Computed values

crystal	symmetry	method	remark	result
hexagonal ZrNi₂Be₃	P6/mmm, no. 191	r2SCAN+rVV10	-	unit cell volume (Z = 1) 66.78 Å³
trigonal YTi₂Al₉	P3̄m1, no. 164	DFT (PBEsol)	-	unit-cell volume (12 atoms) 197.8 Å³
4H-silicon carbide	-	r2SCAN meta-GGA	-	volume of the unit cell 82.64 Å³; number of formula units Z 4; volume per atom 10.33 Å³
monoclinic Cs₂WO₂F₄	C2/m, no. 12	r2SCANh	-	volume of the unit cell 342.9 Å³; number of formula units Z 2
trigonal NaLiZnS₂	P3m1, no. 156	DFT (PBEsol)	-	volume of the unit cell 89.62 Å³; number of formula units Z 1
InP3N4	Cm	SevenNet-0 (machine-learned potential)	doubtful: it relaxed to a cell whose proportions differ from the given one's by over 8%	unit cell volume (Z = 2) 209.5 Å³
monoclinic Cu₂AuSe₂	P2₁/c, no. 14	r2SCAN+rVV10	-	unit cell volume 187.3 Å³; number of formula units Z 2; volume per atom 18.73 Å³
tetragonal Pd₅Ag₂Zn	I4/mmm, no. 139	r2SCAN meta-GGA	-	conventional cell volume 244.2 Å³; number of formula units Z 2